Simulation summary

Mn₃VTaO₉ (space group P2₁); PBE+U; unit cell volume 319.8 Å³; number of atoms in the cell 28
ScCuAl₂ (space group C2/m); optPBE-vdW; unit cell volume (8 atoms) 132.8 Å³
tricalcium dinitride (Ca₃N₂) (space group Ia-3); r2SCAN; volume of the unit cell (80 atoms) 1482 Å³; volume per atom 18.53 Å³
iridium disulphide (IrS₂) (space group Pnma); r2SCAN; unit cell volume (24 atoms) 403.9 Å³